Within DFT-r2SCAN, TiNb4Si2Sb [C2/m] is found to have a cell volume V of 543.7 Å³ and a number of formula units Z of 4.
Within DFT-r2SCAN, K2Zr6O6N3 [P-31m] is found to have a cell volume V of 242.8 Å³ and a number of atoms in the cell of 17.
Within r2SCAN+D4, chalcopyrite AgInSe2 [I-42d] is found to have a cell volume V of 443.8 Å³ and a number of atoms in the cell of 16.
Within DFT-r2SCAN, YMo5ReSe8 [P1] is found to have a cell volume V of 317.6 Å³ and a number of formula units Z of 1.